First-principles data

hexagonal SrTl2 (P63/mmc, No. 194) was studied in r²SCAN with the coupling to phonons, where its electronic specific heat coefficient γ calculated with r2SCAN equals 1.91 mJ/(mol K²).
Within r²SCAN with the coupling to phonons, rhombohedral Y2ON (R-3m, No. 166) is found to have an electronic specific heat coefficient γ calculated with r2SCAN of 3.29 mJ/(mol K²).